Calculated properties

When Mn2MoAl intermetallic in #225 is calculated with r2SCAN, the net magnetic moment is 1.33 μB/atom.
We ran r2SCAN on ZrSiH in #63 and found that its density is 5.38 g/cm³, its energy above competing phases is 111 meV/atom, its cohesive energy is 4.77 eV/atom and its states at Fermi level is 0.37 per eV per atom.
We ran HSE06 on Ge2As2Se5 in #164 and found that its calculated band gap is 0.74 eV.
When CuSe2S7 in C2 (no spin) is calculated with PBE, the volume is 35.7 Å³/atom.
We ran HSEsol on sodium thallium selenide (NaTlSe2) in #166 and found that its calculated least direct gap is 0.99 eV, its density is 6.52 g/cm³ and its energy above competing phases is 39 meV/atom.
When elpasolite ScNaCs2F6 in #225 is calculated with PBEsol, the calculated band gap is 7.00 eV.
We ran self-consistent phonons (a learned potential corrected by PBEsol, on DFT's structure as the potential relaxed it when warm) on Cs3Na3Bi2 intermetallic in #166 and found that its volume at 300 K by SCPH in a potential corrected to PBEsol is 47.88 Å³ per atom and its anharmonicity σ at 300 K by SCPH as relaxed by a learned potential corrected to PBEsol is 0.36.
We ran r2SCAN on VCrRh6 intermetallic in #123 and found that its largest atomic moment is 2.65 μB, its magnetisation is 0.19 T, its size of the spin polarisation at Fermi level is 28 % and its lead of parallel spins over the best other order is 23 meV per magnetic atom.
We ran r2SCAN+rVV10 on LiZnP in P63mc and found that its formation energy is -0.61 eV/atom.
When YCuO2 (phase not stated) is measured, the optical gap is 3.5 eV. We ran GW (G0W0@PBE) on 2H-YCuO2 in P63/mmc and found that its calculated band gap is 3.72 eV.
When MgSe (Fm-3m) is measured, the formation enthalpy is -272 kJ/mol (NaCl type (B1), 298 K). When NaCl-type MgSe is calculated with PBE+D3, the formation energy is -1.29 eV/atom.
We ran PBE on copper beryllium aluminum sulfide (Cu2BeAl2S5) in #21 and found that its formation energy is -0.84 eV/atom.
When fluorite CaF2 (-2% equibiaxial strain in (001)) is calculated with PBEsol, the hole mass (harmonic mean over directions) is 1.837 m_e, the energy relative to the unstrained cell is 7.401 meV/atom and the mean in-plane stress, positive in tension is -3.945 GPa.
In experiments on GaP (F-43m), the electron mass is 0.25 m_e (n-type, cyclotron mass, B along [100], pulsed-field cyclotron resonance). We ran LDA on zinc blende GaP in #216 (+1% equibiaxial strain in (001)) and found that its mean electron effective mass is 0.31 m_e.
We ran r2SCAN+rVV10 on lithium magnesium manganese arsenide (Li2Mg2Mn3As4) in #121 and found that its density is 3.98 g/cm³, its energy above competing phases is 25 meV/atom and its cohesive energy is 3.33 eV/atom.
Measurements on Li (Im-3m) find a resistivity of 8.5 μΩ cm (273 K, ideal part, residual resistivity excluded). We ran PBEsol on face-centered cubic Li and found that its phonon-limited resistivity at 300 K is 9.8 μΩ cm.
When AcNaSb2Se in #11 is calculated with r2SCAN+rVV10, the width of the hyperbolic range of photon energy is 0.27 eV, the chroma C* is 8, the lightness L* is 77, the redness a* is -1, the yellowness b* is 8 and the least plasma energy over polarisations is 0.59 eV.
When Bi2TbO4Br in #123 is calculated with PBE, the density is 8.29 g/cm³ and the energy above competing phases is -58 meV/atom.
We ran r2SCAN+D3(BJ) on HfSnS4 in P3m1 and found that its elastic constant C13 is 9.41 GPa, its elastic constant C33 is 33.30 GPa, its elastic constant C44 is 7.80 GPa and its Poisson's ratio (Hill average) is 0.241.
We ran r2SCAN on NbKB2O6 in #9 and found that its electron self-trapping energy is 0.60 eV, its depth of the self-trapped electron's level is 1.71 eV and its depth of the level of an electron self-trapped on Nb is 1.71 eV.
As measured, GaS (phase not stated) has a band gap of 2.53 eV (single crystal, 298 K, indirect). We ran HSE06 on gallium sulfide (GaS) in #12 and found that its calculated band gap is 2.30 eV.
In experiments on Pb (Fm-3m), the band gap is 0 eV (a metal, no gap). When body-centered cubic Pb is calculated with r2SCAN, the calculated band gap is 0.00 eV.
When LuPtAs in F-43m is calculated with r2SCAN+D4, the calculated band gap is 0.00 eV.
We ran HSE06 on Cu2SiTe3 in #9 and found that its calculated band gap is 0.88 eV.
In the lab, Mg (P63/mmc) at ambient pressure shows a resistivity of 3.94 μΩ cm (single crystal, along c, 300 K) and an electron–phonon coupling constant of 0.35. In the lab, Mg (hexagonal, P63/mmc) at ambient pressure shows a resistivity of 4.5 μΩ cm (single crystal, in the basal plane, 298 K). We ran r2SCAN on hcp Mg in P63/mmc (at 4 GPa) and found that its resistivity from phonons at 300 K (in the basal plane) is 3.791 μΩ cm, its resistivity from phonons at 300 K (along c) is 3.345 μΩ cm, its electron-phonon coupling constant λ is 0.195 and its electrons' mean free path at 300 K is 31.20 nm.
We ran r2SCAN+U on Mn2Pd5O12 in P2/m and found that its volume is 12.9 Å³/atom.
We ran r2SCAN+rVV10 on Co4I3Br9 in #5 (NSP calculation) and found that its density is 5.41 g/cm³ and its cohesive energy is 2.73 eV/atom.
We ran r2SCAN on TaVMoC2 in R3m and found that its resistivity times mean free path, ρλ (in the basal plane) is 8.507 10⁻¹⁶ Ω m², its resistivity times mean free path, ρλ (along c) is 6.956 10⁻¹⁶ Ω m², its Poisson's ratio (Hill average) is 0.279, its longitudinal speed of sound in a polycrystal is 6.807 km/s, its transverse speed of sound in a polycrystal is 3.768 km/s and its elastic Debye temperature is 554.6 K.
When a niobium dopant on a tungsten site in scheelite-type WCaO4 (sublattice concentration 1/4) is calculated with RPBE (remark: doubtful: it includes the strain energy of another functional's geometry), the substitution energy is 0.95 eV.
When rubidium nickel palladium chloride (Rb2NiPdCl6) in #225 is calculated with r2SCAN+rVV10, the formation energy is -1.49 eV/atom.
When MgAu9 intermetallic in #10 is calculated with r2SCAN, the formation energy is -0.13 eV/atom.
We ran HSE06 on bismuth manganese selenide (Bi2Mn2Se5) in #164 and found that its calculated band gap is 0.78 eV.